Computed values

## ordered In₀.₇₅Ga₀.₂₅N in Cm
r2SCAN meta-GGA results
pressure derivative of the highest mode frequency: 5.3 cm-1/GPa
Grüneisen parameter γi of the highest-wavenumber mode: 1.28
lowest mode Grüneisen parameter γi, excluding modes below 50 cm-1: -1.0
volumetric elastic modulus: 150 GPa

## beta-Ga2O3 in C2/m, Ca on Ga's site next to a vacancy of Ga
HSE06 hybrid DFT results
remark: Ca_Ga–v_Ga(0) can rearrange into a lower defect; Ca_Ga–v_Ga can rearrange into a lower defect; v_Ga(+1) can rearrange into a lower defect; the host may rearrange around v_Ga(+1); v_Ga can rearrange into a lower defect
E_bind (Ca(Ga)⁻¹ + V(Ga)⁺¹ ⇌ (Ca(Ga)-V(Ga))⁰, positive if bound): 1.26 eV

## AuCu₃S₂ in P1, electron carriers
HSE06 + spin-orbit coupling results
maximum S²σ/τ at 300 K for abs(S) ≥ 100 μV/K: 6.6 ×10¹⁰ W/(m K² s)

## Al(111) on top of RbTbSe₂(0001)
r²SCAN+rVV10 results
d_min (film–substrate): 3.72 angstrom
interface dipole (ID): 2.23 eV

## MgMn₂P₂O₈F₂ in P1̄
r²SCAN+U results
Vzz(Mg): -1.17 ×10²¹ V/m²
quadrupole asymmetry parameter for magnesium: 0.69
size of the Mg NMR quadrupolar coupling CQ: 5.64 MHz
highest Mg NQR frequency: 1.57 MHz
Vzz(P): -2.81 ×10²¹ V/m²
quadrupole asymmetry parameter for phosphorus: 0.59

## Ag2CuAsSe4 in I-4, Ag vacancy, site 2a at 0 0 0, in the growth that favours it most
r²SCAN+rVV10 with HSE06 band edges results
E_form (EF at midgap): 0.10 eV

## Sn₂Pb₃SeTe₄ in I4mm
PBE0-1/3+SOC results
theoretical smallest direct gap: 0.900 eV

## PtZn₂O₄ in Imma
r2SCAN meta-GGA results
remark: without LO-TO splitting
highest optical phonon frequency at Γ: 632 1/cm

## BiSrLi in Pnma, positive charge carriers (holes)
HSE06 + spin-orbit coupling results
thermoelectric power (TEP) at 900 K with doping of 1e+18 per cubic centimetre: 140 uV/K
thermoelectric power (TEP) at 900 K with doping of 1e+19 per cubic centimetre: 274 uV/K
thermoelectric power (TEP) at 900 K with doping of 1e+20 per cubic centimetre: 137 uV/K

## Ga₂CuAgSe₄ in I4̄, vacancy on the selenium sublattice (VSe)
HSE06 hybrid DFT results
E(+2/0) - E_VBM: 0.37 eV
E_CBM - E(+2/0): 0.94 eV
E(0/−1) - E_VBM: 1.27 eV
E_CBM - E(0/−1): 0.04 eV

## AgPdC₄N₄ in Cmcm
rVV10 results
E_form: 0.48 eV atom⁻¹

## Na₂Ge₂S₅ in Cmcm
r2SCAN meta-GGA results
number of 4s electrons per germanium atom in filled states: 1.2
VBM-referenced center of mass of the occupied Ge 4s partial DOS: -9.72 eV
number of 4p electrons per germanium atom in filled states: 2.2
number of 3p electrons per sulfur atom in filled states: 4.7
VBM-referenced center of mass of the occupied S 3p partial DOS: -1.72 eV